Task: estimate the r²SCAN+rVV10 result for La2SnI2 (P-3m1).
Answer: volume 40 Å^3/atom

Task: estimate the DFT-r2SCAN result for Ga4Pd2Y3 (C2/m, monoclinic).
Answer: ρλ product along the least favorable axis 27.1 ×10⁻¹⁶ Ω m²

Q: What does DFT-r2SCAN give for BaEuSn (Pnma, orthorhombic)?
A: The Sn 5s orbital occupancy per atom is 1.5, the occupied Sn 5s band centre relative to the VBM is -6.65 eV, the Sn 5p orbital occupancy per atom is 3.7 and the occupied Sn 5p band centre relative to the VBM is -1.24 eV.

Q: What does PET-OMat-S (machine-learned potential) give for AsTa (Pnma, orthorhombic)?
A: The volume is 18 Å^3/atom.

Q: What does r²SCAN+rVV10 give for Ga2HgSe2 (P-6m2, hexagonal)?
A: The magnetization M is 0.0 μ_B/atom.

Q: What does r²SCANh give for CdN2W (P63mc, hexagonal)?
A: The magnetization M is 0.0 μ_B/atom.

Task: estimate the mBEEF result for LuN4O2ScTa2 (Fmm2, orthorhombic).
Answer: absorption edge at α = 10 μm⁻¹ 2.232 eV, optical reflectivity at a wavelength of 589 nm 31.96 %, refractive index at 589 nm 3.570, optical extinction coefficient at a wavelength of 589 nm 0.320, refractive index at 193 nm 1.892 and optical extinction coefficient at a wavelength of 193 nm 1.579

Task: estimate the r²SCANh result for ScSbS3 (Pnma).
Answer: ε(0) 24

Task: estimate the DFT-r2SCAN result for InTiZr6 (P4/mmm, tetragonal).
Answer: formation enthalpy -0.1 eV atom⁻¹

Task: estimate the r²SCAN+rVV10 result for hexagonal C(0001) deposited on tetragonal BiOI(001).
Answer: shortest nearest-neighbour distance across the interface 3.61 angstrom

Q: What does PET-OMat corrected by r²SCAN give for F6VZr (Fm-3m, cubic)?
A: The max(α_a, α_b, α_c) − min(α_a, α_b, α_c) for 300–800 K (MD, DFT-corrected potential) is 0.0 ppm/K.

Q: What does DFT-r2SCAN give for OPPaTc (P4/nmm, tetragonal)?
A: The magnetization M is 0.2 μ_B/atom.

Task: estimate the DFT-r2SCAN result for hexagonal NiSe.
Answer: first moment of the normalized nickel partial phonon density of states 156 1/cm and first moment of the normalized selenium partial phonon density of states 153 1/cm

Task: estimate the r²SCAN+rVV10 result for USbSe4 (C2/m).
Answer: absolute local spin moment on U including SOC 1.24 μ_B

Task: estimate the DFT-r2SCAN result for AgC2CaO6 (C2/c, monoclinic).
Answer: m_e* 11.00 m_0

Q: What does DFT-r2SCAN give for vacancy-assisted diffusion of substitutional Nb on Ge sites in rutile GeO2 (q=-3)?
A: The migration energy along [0 0 1] is 4.22 eV, the highest solute-jump saddle-point energy E_sp is 3.20 eV and the activation barrier for 3D migration (upper bound) is 4.33 eV.